Computed values

formula  symmetry  method  result
TiFe4Ir  F-43m, cubic  r²SCAN  distance between nearest iron atoms 2.38 angstrom; nearest-neighbour bond length d(Fe–Ir) 2.80 angstrom; nearest-neighbour bond length d(Ti–Fe) 2.80 angstrom
CaMg4Ge2  P4_2/mnm, tetragonal  r²SCAN  nearest-neighbour bond length d(Mg–Ge) 2.76 angstrom; nearest-neighbour bond length d(Ca–Ge) 3.28 angstrom
CsK2(CO3)2  C2/m, monoclinic  r²SCAN  nearest-neighbour bond length d(C–O) 1.28 angstrom; nearest-neighbour bond length d(K–O) 2.74 angstrom; nearest-neighbour bond length d(Cs–O) 3.06 angstrom
Tl3Er2TmTe6  C2/m, monoclinic  r2SCAN+rVV10  nearest-neighbour bond length d(Er–Te) 3.05 angstrom; nearest-neighbour bond length d(Tm–Te) 3.05 angstrom; nearest-neighbour bond length d(Tl–Te) 3.43 angstrom
CaLaCu2  P6_3/mmc, hexagonal  r²SCAN  distance between nearest copper atoms 2.46 angstrom; nearest-neighbour bond length d(La–Cu) 3.03 angstrom; nearest-neighbour bond length d(Ca–Cu) 3.05 angstrom
RbLi2BiCl6  R-3, rhombohedral  r2SCAN+rVV10  nearest-neighbour bond length d(Li–Cl) 2.53 angstrom; nearest-neighbour bond length d(Bi–Cl) 2.71 angstrom; nearest-neighbour bond length d(Rb–Cl) 3.26 angstrom
Sc3Zr3TiN8  R-3m, rhombohedral  r²SCAN  nearest-neighbour bond length d(Ti–N) 2.09 angstrom; nearest-neighbour bond length d(Zr–N) 2.23 angstrom; nearest-neighbour bond length d(Sc–N) 2.24 angstrom
CaGe2S4  Pnma, orthorhombic  r²SCAN  nearest-neighbour bond length d(Ge–S) 2.20 angstrom; nearest-neighbour bond length d(Ca–S) 2.80 angstrom